According to BLYP, a Se_V center in zircon-type VYO4 (1 out of 6) (remark: doubtful: it includes the strain energy of another functional's geometry) has an energy of substitution of 10.2 eV.
At the HSE06+BSE level, ScInSi2O7 (space group Imma) (-1% biaxial strain in the (001) plane) shows an exciton binding energy (lowest direct state) of 0.579 eV and an index of refraction n at a wavelength of 589 nm accounting for electron-hole attraction of 2.038.
At the r2SCAN level, beta-CuCNS (space group R3m) shows a lowest zone-center optical phonon frequency (negative if imaginary) of 113.1 cm-1, a mean κ_lat (T = 300 K) of 3.188 W/m-K, a lattice thermal conductivity κ⊥ (normal to c) at 300 K of 2.442 W/m-K, a κL along the c axis at 300 K of 4.680 W/m-K and a mean κ_lat of the monoisotopic crystal at T = 300 K of 3.197 W/m-K.
At the r2SCAN+rVV10 level, Au3AgS2 (space group R-3m) shows a dE_g/dP of -192 meV/GPa, a theoretical dE_g/d ln V of 6.54 eV, a theoretical logarithmic volume derivative of the minimum direct bandgap of 6.51 eV and a bulk modulus of elasticity of 34.1 GPa.